First-principles data

r2SCAN run on AgIn2SbO6 (R3) finished: energy separation between the two highest valence bands = 0.06 eV
HSE06 run on CsSbTe2 (R3m), [0001]–[11-20] shear strain: +2.4% finished: average distance from each atom to its closest neighbor = 3.253 Å, minimum first-shell distance around Te = 3.081 Å, longest Te–X distance (X = first-shell neighbor) = 3.102 Å